Computed values

crystal & space group & case & method & remark & surface semilocal electron affinity [eV] & surface semilocal ionisation energy [eV] \\
\hline
eulytine (bismuth orthosilicate) & - & (110) surface & r2SCAN+rVV10 & - & 2.12 & 6.67 \\
tetragonal barium yttrium oxide (Ba$_3$Y$_2$O$_6$) & I4/mmm & (001) surface & r2SCAN+rVV10 & edges about 0.4 eV higher on a face of like energy & 1.48 & 4.43 \\
cubic barium zirconate (100) surface & - & - & r2SCAN+rVV10 & from the mean of two faces 1.6 eV apart & 1.13 & 4.86 \\
monoclinic yttrium bismuth scandium oxide (YBi$_2$ScO$_8$) & P2/c & (21$\bar{1}$) surface & r2SCAN+rVV10 & - & 6.07 & 7.60 \\
monoclinic MgH$_2$Se$_2$O$_8$ (011) surface & P2$_1$/c & - & r2SCAN+rVV10 & about 0.6 eV more on a face of like energy & 4.62 & 9.01 \\
rhombohedral barium lutetium oxide (Ba$_3$Lu$_4$O$_9$) & R3 & (02$\bar{2}$7) surface & r2SCAN+rVV10 & about 0.4 eV more on a face of like energy & 0.24 & 4.11 \\
monoclinic GaAlO3 & C2/m & (100) surface & r²SCAN & - & 3.07 & 7.06 \\
rhombohedral zinc tungsten oxide (Zn$_3$WO$_6$) & R$\bar{3}$ & (11$\bar{2}$0) surface & r2SCAN+rVV10 & about 0.8 eV more on a face of like energy & 3.54 & 6.29 \\
β-BiCsS$_2$ (100) surface & - & - & r2SCAN+rVV10 & about 0.3 eV less on a face of like energy & 2.28 & 4.21 \\